{"formula": "indium telluride InTe", "sg": "R-3m", "xc": "PBE", "volume of the unit cell (hexagonal axes, Z = 6) [Å³]": 396.1}
{"formula": "C18H15N3O4", "sg": "P-1", "xc": "r²SCAN+rVV10", "volume of the unit cell (Z = 2) [Å³]": 736.0}
{"formula": "tin oxide SnO", "sg": "Pmn21", "xc": "r²SCAN+rVV10", "volume of the unit cell [Å³]": 76.08, "number of atoms in the cell": 4}
{"formula": "lithium gallium vanadium oxide LiGaV4O8", "sg": "I-4", "xc": "r²SCAN+U", "volume of the unit cell (Z = 2) [Å³]": 289.5}